{"compound": "Zr3GeO8", "space_group": "I-42m", "method": "MACE-MPA-0 (machine-learned potential)", "volume of the conventional unit cell (Z = 2) [Å³]": 273.9}
{"compound": "CsSbF6", "space_group": "F-43m", "method": "PBE0", "unit-cell volume (Z = 4) [Å³]": 842.6, "volume per atom [Å³]": 26.33}
{"compound": "hcp Ni", "space_group": "P63/mmc", "method": "WC", "conventional cell volume (2 atoms) [Å³]": 21.05}
{"compound": "CdKRbTe2", "space_group": "I-4m2", "method": "DFT (PBEsol)", "conventional cell volume (Z = 2) [Å³]": 375.1}
{"compound": "CuNiMg2", "space_group": "Fm-3m", "method": "revTPSS", "cell volume (16 atoms) [Å³]": 229.1}
{"compound": "Ti3B", "space_group": "Pnma", "method": "DFT (r2SCAN)", "unit cell volume (Z = 4) [Å³]": 225.0}
{"compound": "TaScMg2", "space_group": "Pmm2", "method": "DFT (PBEsol)", "unit cell volume [Å³]": 80.47, "number of atoms in the cell": 4}
{"compound": "HfYGe", "space_group": "P4/nmm", "method": "DFT (r2SCAN)", "cell volume V [Å³]": 136.9, "number of atoms in the cell": 6, "volume per atom [Å³]": 22.81}
{"compound": "AlGa2In2As5", "space_group": "Imm2", "method": "DFT (r2SCAN)", "cell volume [Å³]": 498.3, "number of atoms in the cell": 20, "volume per atom [Å³]": 24.91}
{"compound": "Zr2TiCo3Cu6", "space_group": "Fmmm", "method": "DFT (PBEsol)", "volume of the conventional unit cell (48 atoms) [Å³]": 611.5, "volume per atom [Å³]": 12.74}
{"compound": "Rh3W", "space_group": "Pm-3m", "method": "GAM", "volume of the unit cell (4 atoms) [Å³]": 57.55, "volume per atom [Å³]": 14.39}
{"compound": "full-Heusler SnNbNi2", "method": "AM05", "unit cell volume [Å³]": 228.3, "number of formula units Z": 4, "volume per atom [Å³]": 14.27}
{"compound": "Lu2O2Te", "space_group": "P-3m1", "method": "hybrid DFT (HSE06)", "unit cell volume [Å³]": 89.74, "number of atoms in the cell": 5, "volume per atom [Å³]": 17.95}
{"compound": "Zn2SrAs2", "space_group": "P-3m1", "method": "DFT (PBEsol)", "cell volume [Å³]": 109.3, "number of formula units Z": 1, "volume per atom [Å³]": 21.85}
{"compound": "SnZnCu2SeS3", "space_group": "P1", "method": "rev-vdW-DF2", "unit-cell volume (8 atoms) [Å³]": 170.4}
{"compound": "PtFe8", "space_group": "I4/mmm", "method": "DFT (r2SCAN)", "volume of the unit cell (18 atoms) [Å³]": 220.3}
{"compound": "Al3InAsP3", "space_group": "Amm2", "method": "rev-vdW-DF2", "volume of the conventional unit cell (16 atoms) [Å³]": 363.7, "volume per atom [Å³]": 22.73}
{"compound": "NbAs", "space_group": "I41md", "method": "DFT (PBE)", "cell volume V (8 atoms) [Å³]": 143.7}
{"compound": "PbSnS4", "space_group": "P21/c", "method": "r²SCAN+rVV10", "conventional cell volume [Å³]": 315.1, "number of atoms in the cell": 12}
{"compound": "Sn2Mn", "space_group": "I4/mcm", "method": "DFT (r2SCAN)", "unit-cell volume [Å³]": 253.9, "number of formula units Z": 4}
{"compound": "Sc2TeS", "space_group": "P4/mmm", "method": "DFT (PBEsol)", "unit cell volume [Å³]": 84.45, "number of formula units Z": 1}
{"compound": "Ni2PdIrSi4", "space_group": "Pm", "method": "SevenNet-0 (machine-learned potential)", "remark": "doubtful: it relaxed to a cell whose proportions differ from the given one's by over 8%", "cell volume V [Å³]": 107.5, "number of formula units Z": 1, "volume per atom [Å³]": 13.44}
{"compound": "Ga2TeSe", "space_group": "P63mc", "method": "r²SCAN+D4", "volume of the unit cell [Å³]": 220.5, "number of formula units Z": 2, "volume per atom [Å³]": 27.56}
{"compound": "InAlSnO4", "space_group": "Pnma", "method": "r²SCAN+rVV10", "unit-cell volume [Å³]": 448.3, "number of formula units Z": 4, "volume per atom [Å³]": 16.01}
{"compound": "Cs2KRbMg2Cd2Sb4", "space_group": "Fmm2", "method": "PET-OMAD-S (machine-learned potential)", "volume of the conventional unit cell [Å³]": 1622, "number of formula units Z": 4}
{"compound": "H2Sb2ZrO6", "space_group": "P-3m1", "method": "PBE+D3(BJ)", "volume of the unit cell (11 atoms) [Å³]": 167.3}
{"compound": "HfO2", "space_group": "Pca21", "method": "MACE-MPA-0 (machine-learned potential)", "unit cell volume (12 atoms) [Å³]": 134.9, "volume per atom [Å³]": 11.24}
{"compound": "ZrNF", "space_group": "P21/c", "method": "DFT (r2SCAN)", "volume of the conventional unit cell [Å³]": 152.0, "number of atoms in the cell": 12}
{"compound": "WNbAlMgN4", "space_group": "Pbcm", "method": "DFT (r2SCAN)", "cell volume V (32 atoms) [Å³]": 305.3}
{"compound": "Ga4Ge4TeS3", "space_group": "Pm", "method": "rVV10", "volume of the unit cell [Å³]": 299.6, "number of atoms in the cell": 12}
{"compound": "InSnSb2", "space_group": "Cmmm", "method": "DFT-LDA", "unit cell volume [Å³]": 221.4, "number of atoms in the cell": 8}
{"compound": "Bi2AlGa", "space_group": "P-4m2", "method": "PET-OMAD-S (machine-learned potential)", "cell volume V (4 atoms) [Å³]": 127.6}